Simulation summary

Calculations on thallium lanthanum cadmium selenide (TlLaCd<sub>2</sub>Se<sub>4</sub>) [No. 164] with r2SCAN+rVV10 yield a unit-cell volume of 241.4 Å³ and a number of atoms in the cell of 8.